| Formula | Symmetry | System | Method | Remark | Result |
|---|---|---|---|---|---|
| Rb2KUBr8 | P2/m | - | r2SCAN+U | - | mean electron effective mass 32.00 electron masses |
| orthorhombic MnLa3Si5 | Imma, no. 74 | - | r2SCAN meta-GGA | - | volume 22 Å³ per atom |
| triclinic C15H17ClN2 | P-1, no. 2 | - | r2SCAN+rVV10 | - | energy above hull 191 meV/atom; cohesive energy 4.81 eV/atom; density 1.39 g/cm³ |
| Zr2N2S | P-3m1 | at 300 K | r2SCAN meta-GGA | - | median speed (heat carriers along the best direction) 2.5 km/s; median lifetime (heat carriers along the best direction) 8.7 ps |
| monoclinic Pd4Ti2ZrAs4 | Pm, no. 6 | - | r2SCAN meta-GGA | - | field gradient Vzz (Zr) -3.01 ×10²¹ V/m²; field gradient's asymmetry (Zr) 0.26; quadrupole coupling size (Zr) 12.8 MHz; highest NQR line (Zr) 3.79 MHz |
| tetragonal Ni6BaP2 | P4/mmm, no. 123 | - | r2SCAN meta-GGA | - | Curie Weiss temperature -20 K |
| β-Mn-type Re2Mo3C | - | - | r2SCAN meta-GGA | - | mean Bader basin volume (Mo) 13.0 Å³; mean Bader basin volume (Re) 16.9 Å³; mean Bader basin volume (C) 9.4 Å³ |
| trigonal BNGS | P321, no. 150 | - | HSE06 hybrid DFT | - | calculated band gap 5.2 eV |
| cubic Cs2NaCmBr6 | Fm-3m, no. 225 | - | r2SCAN+rVV10 | - | other spins edge below the valence band top 0.18 eV; other spins edge above the conduction band bottom 0.96 eV |
| monoclinic Zn6SeTe3S2 | C2, no. 5 | - | r2SCAN meta-GGA | - | density of states within about 0.4 eV of the Fermi level 0.205 states/eV per atom |
| tetragonal Pd3IrSc2Ge4 | P-4m2, no. 115 | - | r2SCAN meta-GGA | - | interband ε2 (3 eV) 12; interband ε2 (5 eV) 7.6 |
| Sr3PoSe2 | P-3m1 | - | r2SCAN+rVV10 shifted to the HSE06 gap | - | refractive index at 589 nm (across c) 2.51; refractive index at 589 nm (along c) 2.49 |
| chalcopyrite ZnSiAs2 | I-42d | Al on Zn's site, in the growth that favours it most | r2SCAN with HSE06 band edges | further charges may be stable | formation energy with Fermi level in mid gap 0.54 eV |
| monoclinic SnGe7 | C2/m, no. 12 | Tl on the Sn site, 1 in 4 | GGA-PBEsol | - | density of states within about 0.4 eV of the Fermi level 0.137 states/eV per atom |
| triclinic C15H10Br2O | P-1, no. 2 | - | r2SCAN+rVV10 | - | mean Bader basin volume (C) 11.0 Å³; mean Bader basin volume (H) 5.9 Å³; mean Bader basin volume (O) 16.3 Å³; mean Bader basin volume (Br) 36.4 Å³ |
| tetragonal CuAlSe2(101)/tetragonal AgAlS2(101) junction | - | - | r2SCAN+rVV10 | not checked against measurements | valence offset (film less substrate) 1.18 eV; conduction offset (film less substrate) 0.18 eV |
| tetragonal Cu2Sr3O4F2 | I4/mmm, no. 139 | - | r2SCAN meta-GGA | - | nearest neighbours (Cu–O) 1.94 Å; nearest neighbours (Sr–F) 2.47 Å; nearest neighbours (Sr–O) 2.55 Å |
| tetragonal SnO2(110)/orthorhombic Ca2SnO4(101) interface | - | - | r2SCAN+rVV10 | - | work of separation 1.30 J/m²; shortest distance across 1.99 Å; interface dipole 1.23 eV |
| monoclinic cobalt metagermanate | - | - | r2SCAN+U and HSE06 | - | electronic permittivity 3.67; ionic permittivity 5.02; refractive index 1.92; birefringence 0.053; reflectance below the gap 0.099; electronic polarisability 6.23 Å³ per formula unit |
| amorphous As13Ge13Se74 | - | - | r2SCAN+rVV10 | a learned potential made the glass | density 4.221 g/cm³; Young's modulus 12.749 GPa; mean coordination 2.387; mean bond length 2.390 Å; formation energy -0.072 eV/atom |
| B19 PtTi (001) | Pmma, no. 51 | Pt termination above Ti | r2SCAN meta-GGA | - | moment within spheres of topmost atoms (Ti) 1.04 μB |
| hexagonal SnCoHf | P-62m, no. 189 | - | r2SCAN meta-GGA | - | Neel temperature 315 K; mean field temperature 488 K; Curie Weiss temperature -176 K; magnon bandwidth 499 meV; fastest magnon speed 80 km/s |
| Pd6CuAu2Zn3 | Cmmm | at 20 GPa | r2SCAN meta-GGA | - | lattice constant a 3.990 Å; lattice constant b 11.97 Å; lattice constant c 6.681 Å; density 13.46 g/cm³; mean distance to the nearest neighbour 2.543 Å; shortest distance from Pd to its first shell of neighbours 2.492 Å |
| rhombohedral cobalt oxyhydroxide | R-3m, no. 166 | - | HSE06 hybrid DFT | - | calculated least direct gap 4.19 eV; calculated band gap with spin-orbit coupling 4.03 eV |